| crystal | space group | system | method | result |
|---|---|---|---|---|
| NiB(110) (Cmcm)/Ta$_2$N(10$\bar{1}$0) (P$\bar{3}$1m) interface, lattice match 2 | - | - | r²SCAN+rVV10 | work of separation 3.76 J m-2; minimum interfacial distance 1.92 Å; contact potential difference V$_{CPD}$ 0.626 eV |
| Ta2AsP | Imm2 | 1 + 1 superlattice | PET-OMat-S (machine-learned potential) | B$_0$ 190 GPa |
| PaMnCl$_6$ | P$\bar{3}$1m, #162 | - | r²SCAN+U+rVV10 | magnitude of e²qQ/h at the Cl site 11.4 MHz; Cl NQR frequency ν$_{NQR}$ (highest line) 6.15 MHz |
| Hg$_3$AgSbO$_6$ | R$\bar{3}$c, #167 | - | DFT-r2SCAN | optical permittivity ε$_{opt}$ 4.80; ionic part of the relative permittivity 7.06; refractive index n 2.19; optical birefringence 0.134; sub-bandgap reflectance 0.139; electronic polarizability α$_e$ 22.6 Å³ per formula unit |